crystal & space group & method & result \\
\hline
Pb3MoO6 & R-3 & hybrid DFT (HSE06) & unit cell volume (hexagonal axes) 989.9 Å³; number of formula units Z 6 \\
C$_{3}$PbSi$_{2}$ & P3m1 & MACE-MPA-0+D3(BJ) (machine-learned potential) & unit-cell volume (12 atoms) 154.2 Å³; volume per atom 12.85 Å³ \\
WC-type NbN & P-6m2 & DFT-PBE & cell volume V (2 atoms) 21.87 Å³; volume per atom 10.93 Å³ \\
GeO$_{4}$Sn & Cmmm & DFT-PBEsol & unit-cell volume 134.7 Å³; number of formula units Z 2 \\